| Crystal | Space group | Functional | Result |
|---|---|---|---|
| AgCo2SbTe4 | I-42m | r2SCAN | cell volume 445.0 Å³; number of formula units Z 2 |
| Ge2 Mn6 Si3 Sn1 Y1 | P-6m2 | MACE-MPA-0 (machine-learned potential) | cell volume (13 atoms) 189.8 Å³ |
| Co1 Ti1 Zr1 | Pnma | r2SCAN | cell volume 198.5 Å³; number of atoms in the cell 12 |
| Cu6 In3 Lu2 O12 Sc1 | P-31m | r²SCANh | cell volume 329.0 Å³; number of atoms in the cell 24; volume per atom 13.71 Å³ |
| Ag1 Ga1 S2 | C2/m | PET-MAD-S 1.6+D3(BJ) (machine-learned potential) | cell volume 160.5 Å³; number of formula units Z 2; volume per atom 20.06 Å³ |
| Ag2 Cu4 In2 Pd1 | C2/m | PET-OMat-S (machine-learned potential) | cell volume 282.8 Å³; number of formula units Z 2 |
| TbV2B2 | Fddd | PBE | cell volume 582.0 Å³; number of formula units Z 8 |
| Ca1 In1 Sn4 | Immm | PBEsol | cell volume 322.2 Å³; number of formula units Z 2; volume per atom 26.85 Å³ |
| Al1 Ge1 Na1 | P4/nmm | r2SCAN | cell volume 126.5 Å³; number of formula units Z 2 |
| NASICON-type RbTi2(PO4)3 | - | PBEsol, at 300 K with vibrations, on the crystal relaxed again in that | cell volume (hexagonal axes, 108 atoms) 1435 Å³ |
| lonsdaleite-type Sn | - | PBEsol | cell volume 139.3 Å³; number of atoms in the cell 4; volume per atom 34.83 Å³ |
| Rh1 Ru1 U1 Zn1 | P4/nmm | r2SCAN | cell volume 132.5 Å³; number of atoms in the cell 8; volume per atom 16.56 Å³ |
| Fe1 Ge2 Mn1 | Cmmm | PBEsol | cell volume (Z = 4) 189.4 Å³ |
| Ga1 Li1 S1 Te1 | I212121 | r²SCAN+rVV10 | cell volume 385.1 Å³; number of formula units Z 4 |
| Sc4CNO2 | I4/mmm | SevenNet-0 (machine-learned potential) | cell volume (16 atoms) 187.4 Å³ |
| C3 Ti1 Zr2 | Immm | MS-B86bl | cell volume (Z = 2) 146.2 Å³ |
| Cd1 Te2 Zn1 | I-42d | PBE | cell volume (16 atoms) 522.9 Å³ |
| Co8 Pt1 Rh1 | P4/m | r2SCAN | cell volume 117.8 Å³; number of formula units Z 1; volume per atom 11.78 Å³ |
| defect chalcopyrite HgGa2Se4 | I-4 | HSE06 | cell volume (14 atoms) 368.9 Å³ |
| Au1 Cu2 Ni3 Sn2 | Amm2 | PBEsol | cell volume (Z = 2) 222.6 Å³; volume per atom 13.91 Å³ |
| ZrO2 | C2/m | r2SCAN | cell volume 356.5 Å³; number of formula units Z 8 |
| CuCo2S4 | Fd-3m | r2SCAN | cell volume 837.8 Å³; number of formula units Z 8 |
| TiSnS4 | Imma | PBE | cell volume (Z = 4) 539.0 Å³ |
| Ba2Ge2Se3Te3 | Cm | PET-OMat-S (machine-learned potential) | cell volume 703.2 Å³; number of formula units Z 2 |
| RbSb | P212121 | vdW-DF2 | cell volume (Z = 8) 742.7 Å³; volume per atom 46.42 Å³ |
| Mn2 V1 | I4/mmm | r2SCAN | cell volume 67.76 Å³; number of atoms in the cell 6 |
| B1 Cr1 O4 Sn1 | Pnma | r²SCAN+U | cell volume (Z = 4) 336.0 Å³; volume per atom 12.00 Å³ |
| ZrAl3-type Pd3Tl | - | r2SCAN | cell volume (Z = 4) 264.5 Å³ |
| F1 I1 Pb1 | P4/nmm | r²SCAN+rVV10 | cell volume 157.8 Å³; number of atoms in the cell 6 |
| wurtzite HgS | P63mc | HSE06 | cell volume 103.9 Å³; number of formula units Z 2 |
| CrAgNi2 | F222 | PBEsol | cell volume (Z = 4) 200.1 Å³ |
| C2 N3 Nb5 | P-6m2 | OFR2 | cell volume 110.1 Å³; number of atoms in the cell 10 |